Simulation summary

Calculations on Ti₄CrC₅ (R3̄m) with r2SCAN + SOC yield a MCA constant of 0.19 MJ/m³ and a magnetic anisotropy energy (MAE) of 0.12 meV per magnetic atom.